DFT results

Q: What does DFT (r2SCAN) give for In₂W₁₅Ta₂Sb in No. 38?
A: The magnetic moment per atom is 0.00 μ_B/atom.